Calculated properties

[HSE06 fit to orders] PdNb2O6 (P4_2/mnm), transition: Néel: mean-field Néel temperature T_N from HSE06 energy mapping = 88 K, paramagnetic Curie temperature θp by energy-mapping analysis with HSE06 = -75 K